DFT results

Formula & Space group & Case & Theory & Result & measured \\
\hline
RhFe3Ca2As4 & No. 132 & - & DFT-PBEsol & shear elastic modulus 62 GPa; Young modulus 156 GPa & - \\
GaAuV4N2 & No. 187 & - & DFT (r2SCAN) & saturation magnetisation μ_0M_s 0.033 T; electron spin polarisation at ε_F 3 % & - \\
C11H11NO5 & No. 2 & - & r2SCAN+rVV10 shifted to the HSE06 gap & direct absorption onset at α = 1 μm⁻¹ 3.83 eV; calculated onset energy in excess of the band gap E_g 0.06 eV; direct absorption onset at α = 10 μm⁻¹ 3.83 eV; direct-transition absorption coefficient α(589 nm) 0.00 per μm; η_max of an ideal 0.5 μm thick solar cell (direct transitions only) 0.2 % & - \\
In6AuPd5 & No. 65 & - & DFT (r2SCAN) & imaginary part of the interband dielectric function at 0.5 eV 35; imaginary part of the interband dielectric function at 0.75 eV 13; imaginary part of the interband dielectric function at 1 eV 8.3; imaginary part of the interband dielectric function at 1.25 eV 7.9; imaginary part of the interband dielectric function at 1.5 eV 8.7; imaginary part of the interband dielectric function at 2 eV 12 & - \\
Ag(001) bonded to V-terminated V3Si(111) (A15 structure) & - & - & r2SCAN+rVV10 & work of separation (WoS) 2.65 J m⁻²; adhesion energy W_ad (capped at twice the metal's surface energy) 2.59 J m⁻²; equilibrium contact angle 0 deg; interfacial separation 1.82 Å & - \\
delta-GeS2 & I41/acd & - & r2SCAN+rVV10 & shear elastic modulus 13 GPa; Young modulus 31 GPa & GeS2 (amorphous): shear modulus = 6.06 GPa (glass, listed for glass transition range), Young's modulus = 20 GPa \\
TiWSi4 & No. 129 & - & PET-OMat-S (machine-learned potential) & G_VRH 109.7 GPa; VRH Young's modulus 269.3 GPa; single-crystal elastic constant C11 239.3 GPa; single-crystal elastic constant C12 161.8 GPa; single-crystal elastic constant C13 87.49 GPa; single-crystal elastic constant C33 329.7 GPa & - \\
Ce(AsO4)Cl & C2/m & - & DFT (r2SCAN) & r²SCAN energy gap without spin-orbit interaction 1.36 eV & - \\
UO2(NO3)2·6H2O & Cmc21 & - & hybrid DFT (HSE06) & calculated direct gap E_g^dir 4.82 eV; calculated SOC-corrected band gap 4.61 eV; calculated minimum direct band gap with spin-orbit coupling 4.61 eV & - \\
LaPdSnGe & Cmcm & - & DFT (r2SCAN) & DOS at the Fermi level (SOC included) 0.38 per eV per atom & - \\
Co2TaB2 & No. 11 & - & DFT (r2SCAN) & DOS at the Fermi level (SOC included) 0.46 per eV per atom; spin-orbit-corrected cohesive energy E_coh 6.26 eV/atom & - \\
epsilon-trinickel nitride & - & (10-11)-oriented surface, non-spin-polarized & DFT (r2SCAN) & surface energy γ 1.77 J m⁻² & - \\
Ta2O9Te2 & No. 14 & - & r2SCAN with HSE06 band edges & p-type Fermi-level pinning energy relative to the valence band maximum 1.78 eV & - \\
La2CuZn3Ge4 & P-4m2 & - & DFT (r2SCAN) & volume per atom 19.4 A^3/atom & - \\
TiNbPd & P-3m1 & - & DFT (r2SCAN) & optical absorption per unit volume of a small spherical particle in water between 400 and 700 nm 11 μm²/μm³; optical absorption per unit volume of a small spherical particle in water between 700 and 1350 nm 3.0 μm²/μm³ & - \\
AuTaTi2 & No. 123 & - & DFT (r2SCAN) & reflectance at 450 nm 49 %; reflectance at 550 nm 54 %; reflectance at 633 nm 57 %; reflectance at 650 nm 58 % & - \\